Computed values

formula & symmetry & experiment & method & result \\
\hline
trigonal NaCaVCl$_6$ & P-31c, trigonal & - & r²SCAN+U+rVV10 & energy above hull 12 meV/atom; density 2.46 g/cm³ \\
rhombohedral CsRbAl$_2$I$_8$ & R-3, rhombohedral & - & r²SCAN+rVV10 & energy above hull 15 meV/atom; cohesive energy 2.87 eV/atom; density 3.92 g/cm³; formation energy with spin-orbit coupling -1.128 eV/atom \\
triclinic C$_{10}$H$_5$F$_3$N$_4$S & P-1, triclinic & - & r²SCAN+rVV10 & energy above hull 296 meV/atom; cohesive energy 5.18 eV/atom; density 1.83 g/cm³ \\
triclinic C$_8$H$_8$N$_2$O$_2$ & P-1, triclinic & - & r²SCAN+rVV10 & energy above hull 132 meV/atom; cohesive energy 5.09 eV/atom; density 1.61 g/cm³ \\
Rb2ScInTe4 & I-42m & - & r²SCAN+rVV10 & energy above hull 64 meV/atom; cohesive energy 3.44 eV/atom; density 4.86 g/cm³; formation energy with spin-orbit coupling -1.116 eV/atom \\
cubic Cs$_2$LiCo(CN)$_6$ & Fm-3m, cubic & - & r2SCAN meta-GGA & energy above hull 49 meV/atom; cohesive energy 5.39 eV/atom; density 2.83 g/cm³ \\
Hg3S2 & Fdd2 & - & r²SCAN+rVV10 & energy above hull 94 meV/atom; cohesive energy 1.78 eV/atom; density 8.32 g/cm³; formation energy with spin-orbit coupling -0.095 eV/atom \\
monoclinic NaTlCd$_2$Br$_6$ & C2/c, monoclinic & - & r²SCAN+rVV10 & energy above hull 99 meV/atom; cohesive energy 2.60 eV/atom; density 4.48 g/cm³; formation energy with spin-orbit coupling -1.072 eV/atom \\
Cd2UWO8 & Cmmm & - & r2SCAN meta-GGA & energy above hull 64 meV/atom; cohesive energy 5.49 eV/atom; density 7.94 g/cm³; formation energy with spin-orbit coupling -2.315 eV/atom \\
orthorhombic Bi$_3$SbO$_7$ & C222$_1$, orthorhombic & - & r2SCAN meta-GGA & energy above hull 34 meV/atom; cohesive energy 4.05 eV/atom; density 8.78 g/cm³; formation energy with spin-orbit coupling -1.247 eV/atom \\
KMnCl3·2H2O & P-1 & density 2.2 g/cm³ (293 K, flotation) & r²SCAN+U & energy above hull 0.0 meV/atom; density 2.23 g/cm³ \\
cubic TlPt$_3$O$_4$ & Fm-3m, cubic & - & r2SCAN meta-GGA & energy above hull 0.0 meV/atom; cohesive energy 4.49 eV/atom; density 12.48 g/cm³; formation energy with spin-orbit coupling -0.654 eV/atom \\
orthorhombic Cs$_2$CdBrCl$_3$ & Immm, orthorhombic & - & r²SCAN+rVV10 & energy above hull 28 meV/atom; cohesive energy 3.09 eV/atom; density 3.87 g/cm³ \\
triclinic C$_{10}$H$_6$N$_4$O$_5$Zn & P-1, triclinic & - & r²SCAN+rVV10 & energy above hull 207 meV/atom; cohesive energy 5.27 eV/atom; density 2.28 g/cm³ \\
BaSnP2Se8 & P-3 & - & r²SCAN+rVV10 & energy above hull 84 meV/atom; cohesive energy 3.43 eV/atom; density 4.98 g/cm³; formation energy with spin-orbit coupling -0.564 eV/atom \\
orthorhombic BaSr$_4$Zn$_2$ & Cmmm, orthorhombic & - & r2SCAN meta-GGA & energy above hull 101 meV/atom; cohesive energy 1.76 eV/atom; density 3.47 g/cm³ \\
monoclinic CaYNiSe$_3$ & C2/m, monoclinic & - & r2SCAN meta-GGA & energy above hull 96 meV/atom; cohesive energy 4.73 eV/atom; density 5.10 g/cm³ \\
monoclinic KMgZnBr$_5$ & C2/c, monoclinic & - & r²SCAN+rVV10 & energy above hull 26 meV/atom; cohesive energy 2.98 eV/atom; density 3.71 g/cm³ \\
orthorhombic BaAsO$_2$Cl & Cmcm, orthorhombic & - & r2SCAN meta-GGA & energy above hull 79 meV/atom; cohesive energy 4.57 eV/atom; density 4.64 g/cm³ \\
triclinic C$_9$H$_{19}$O$_5$P & P-1, triclinic & - & r²SCAN+rVV10 & energy above hull 111 meV/atom; cohesive energy 4.37 eV/atom; density 1.54 g/cm³ \\
monoclinic Na$_2$Al$_2$Se$_3$S & C2, monoclinic & - & r²SCAN+rVV10 & energy above hull 6 meV/atom; cohesive energy 3.88 eV/atom; density 3.10 g/cm³ \\
trigonal CsCaAsI$_6$ & P312, trigonal & - & r²SCAN+rVV10 & energy above hull 86 meV/atom; cohesive energy 2.69 eV/atom; density 3.88 g/cm³; formation energy with spin-orbit coupling -1.036 eV/atom \\
orthorhombic CuF$_2$ & Pbcn, orthorhombic & CuF2 (P21/c): density 4.85 g/cm³ & r²SCAN+U & energy above hull 7 meV/atom; density 4.98 g/cm³ \\
monoclinic K$_2$CeAcO$_4$ & P2/m, monoclinic & - & r²SCAN+U & energy above hull 10 meV/atom; density 5.54 g/cm³ \\